DFT results

compound & space group & theory & net magnetic moment per formula unit [μB] \\
\hline
monoclinic Li3AmBr6 & C2 & r2SCAN+rVV10 & 6.0 \\